Simulation summary

We ran r²SCAN+rVV10 on alpha-trilithium borate and found that its magnetic moment is 0.00 μB/atom.
When wurtzite manganese monotelluride (+2% biaxial strain in the (10-10) plane, other dimensions held) is calculated with LAK (remark: not the ground state), the magnetic moment is 2.50 μB/atom.
We ran DFT-r2SCAN on La2ScNi9 in R-3m and found that its magnetic moment is 0.00 μB/atom.
We ran DFT-r2SCAN on B<sub>3</sub>Ba<sub>3</sub>InO<sub>9</sub> in R-3 and found that its magnetic moment is 0.00 μB/atom.
We ran DFT-PBEsol on B<sub>4</sub>Mn<sub>3</sub> in Immm and found that its magnetic moment is 0.65 μB/atom.
When Br<sub>3</sub>CaCl<sub>2</sub>Li in Pnma is calculated with HSEsol, the magnetic moment is 0.00 μB/atom.
We ran AM05 on chalcocyanite (cupric sulfate) (remark: in its own antiferromagnetic order) and found that its magnetic moment is 0.00 μB/atom.
When CuNi<sub>2</sub>Ru in P4/mmm is calculated with DFT-r2SCAN, the magnetic moment is 0.27 μB/atom.
We ran DFT-r2SCAN on MnCo2Pt in P-6m2 and found that its magnetic moment is 1.90 μB/atom.
When CaBeAsF in P4/nmm is calculated with DFT-r2SCAN, the magnetic moment is 0.00 μB/atom.
When GeNiO<sub>3</sub> in R-3 (R-3 order with 25% unlike pairs) is calculated with N12, the magnetic moment is 0.40 μB/atom.
We ran DFT-r2SCAN on F<sub>12</sub>Rb<sub>6</sub>Sn in R-3 and found that its magnetic moment is 0.11 μB/atom.